DFT results

Fe2O12S4Sr (P2/m) was studied in DFT-HSE06, where its sizes of the largest moments within atomic spheres (Fe) equals 4.07 μB.
Within DFT-r2SCAN, Al5Ca4SnSr (P-6m2) (remark: metallic, and in good metals electrons carry most of the heat) is found to have a bulk over shear modulus of 1.70, a longitudinal sound speed of 5.17 km/s, a transverse sound speed of 2.97 km/s, a mean sound speed of 3.30 km/s, a Debye temperature of 331 K and a minimum lattice thermal conductivity of 0.70 W/(m K).
Sn substituting for Bi (Sn_Bi) in eulytite-type Bi4Ge3O12 (growth conditions most conducive to defect formation) was studied in r2SCAN with HSE06 band edges, where its formation energy with Fermi level at valence band top (charge +1) equals -0.59 eV, its formation energy with Fermi level at valence band top (charge 0) equals 1.58 eV and its formation energy with Fermi level at valence band top (charge -1) equals 3.95 eV.
Within PET-MAD-S 1.6 (machine-learned potential), KAgF2 (P63/mmc) is found to have a volume of 16.5 Å³ per atom.